At the r2SCAN+rVV10 level, RuLiBr6 (space group C2/m) shows a Ru quadrupolar coupling constant CQ (absolute value) of 31.7 MHz and a highest Ru NQR frequency of 9.01 MHz.
At the HSE06 hybrid DFT level, AlRuSr2O6 (space group Fm-3m) (biaxially strained by +1.5% in the (001) plane, cell otherwise fixed) (remark: not the ground state; without LO-TO splitting) shows a maximum zone-center phonon frequency (no LO-TO splitting) of 808 1/cm.
At the r2SCAN meta-GGA level, Ir2TaZrCa (space group I-4m2) shows a Fermi-level DOS projected onto Ca 3d orbitals (per eV per Ca atom) of 0.30, a Fermi-level DOS projected onto Zr 4d orbitals (per eV per Zr atom) of 0.62, a Fermi-level DOS projected onto Ta 5d orbitals (per eV per Ta atom) of 0.87 and a Fermi-level DOS projected onto Ir 5d orbitals (per eV per Ir atom) of 0.20.
At the HSE06 hybrid DFT level, Hg2Zn2SSe3 (space group P-421m) shows a V/N of 25 Å^3/atom.
At the r2SCAN+rVV10 level, SnW2O8 (space group C2/c) shows a ΔEf of -2.1 eV/atom.
At the r2SCAN meta-GGA level, AlNi2La2 (space group Immm) shows a reflectance (λ = 450 nm) of 57 %, a reflectance (λ = 550 nm) of 55 %, a reflectance (λ = 633 nm) of 58 % and a reflectance (λ = 650 nm) of 59 %.
At the r2SCAN+rVV10 level, Sr4SbAsN (space group Cmcm) shows an As quadrupolar coupling constant CQ (absolute value) of 14.8 MHz and a highest As NQR frequency of 7.48 MHz.
At the r2SCAN meta-GGA level, V8Ir (space group I4/mmm) shows a calculated density of 8.361 g/cm^3, an avg. NN distance rNN of 2.558 Å, an a of 8.957 Å, a lattice parameter c of 2.969 Å and a mean bond length between the Ir site and its 14 nearest neighbours of 2.768 Å.